First-principles data

formula; space group; theory; result
AuBi₂Sb₂; C2/m; r2SCAN+rVV10; "magnitude of the Sb quadrupole coupling constant 90.4 MHz; highest ν_NQR(Sb) 27.0 MHz"
ThPt2B2C; I4/mmm; r2SCAN meta-GGA; "magnitude of the B quadrupole coupling constant 1.69 MHz; highest ν_NQR(B) 0.847 MHz; η_Q(C) 0.00"
Y₆PdZn; I4/mmm; r2SCAN meta-GGA; "magnitude of the Zn quadrupole coupling constant 5.14 MHz; highest ν_NQR(Zn) 1.54 MHz"
La₂MgAu₃Ge₄; P-4m2; r2SCAN meta-GGA; "magnitude of the Mg quadrupole coupling constant 4.86 MHz; highest ν_NQR(Mg) 1.46 MHz"
MnAlO₄; I4₁md; r2SCAN+U; "magnitude of the Al quadrupole coupling constant 2.05 MHz; highest ν_NQR(Al) 0.592 MHz"
Zr2V3Mo; R-3m; r2SCAN meta-GGA; "magnitude of the V quadrupole coupling constant 2.96 MHz; highest ν_NQR(V) 0.626 MHz; V_zz at the Mo nucleus 13.2 ×10²¹ V/m²; η_Q(Mo) 0.01; magnitude of the Mo quadrupole coupling constant 7.02 MHz; highest ν_NQR(Mo) 2.10 MHz"
Co4InSn6; I-42m; r2SCAN meta-GGA; "magnitude of the In quadrupole coupling constant 56.7 MHz; highest ν_NQR(In) 9.45 MHz"
BaCa₂LaIr; P4/mmm; r2SCAN meta-GGA; "magnitude of the Ca quadrupole coupling constant 5.71 MHz; highest ν_NQR(Ca) 1.22 MHz; η_Q(La) 0.00"
Ca2RuSbO6; P21/c; r2SCAN meta-GGA; "magnitude of the Ru quadrupole coupling constant 190 MHz; highest ν_NQR(Ru) 54.2 MHz; V_zz at the Sb nucleus -3.88 ×10²¹ V/m²; η_Q(Sb) 0.74; magnitude of the Sb quadrupole coupling constant 51.0 MHz; highest ν_NQR(Sb) 14.1 MHz"
SrMgRh2Ga2; P-3m1; r2SCAN meta-GGA; "magnitude of the Mg quadrupole coupling constant 7.92 MHz; highest ν_NQR(Mg) 2.38 MHz; V_zz at the Rh nucleus -1.83 ×10²¹ V/m²; η_Q(Rh) 0.00; V_zz at the Ga nucleus 3.29 ×10²¹ V/m²; η_Q(Ga) 0.00"
Rb₂LiBS₃; C2; r2SCAN+rVV10; "magnitude of the B quadrupole coupling constant 2.29 MHz; highest ν_NQR(B) 1.15 MHz"
NH₄V(HPO₃)₂; Cmc2₁; r2SCAN+U+rVV10; "magnitude of the V quadrupole coupling constant 9.10 MHz; highest ν_NQR(V) 1.87 MHz"
RbLaF₄; Pnma; r2SCAN meta-GGA; "magnitude of the La quadrupole coupling constant 24.3 MHz; highest ν_NQR(La) 5.18 MHz"
KTaSiS₅; P-1; r2SCAN meta-GGA; "magnitude of the Ta quadrupole coupling constant 890 MHz; highest ν_NQR(Ta) 190 MHz; V_zz at the Si nucleus 1.98 ×10²¹ V/m²; η_Q(Si) 0.77"
Ta2NbZn; P21/m; r2SCAN meta-GGA; "magnitude of the Zn quadrupole coupling constant 7.08 MHz; highest ν_NQR(Zn) 1.89 MHz"
Ba₂Ca₂P₂S; I4/mmm; r2SCAN+rVV10; "magnitude of the Ca quadrupole coupling constant 6.16 MHz; highest ν_NQR(Ca) 1.31 MHz; V_zz at the P nucleus -3.12 ×10²¹ V/m²; η_Q(P) 0.00; V_zz at the S nucleus 2.20 ×10²¹ V/m²; η_Q(S) 0.00"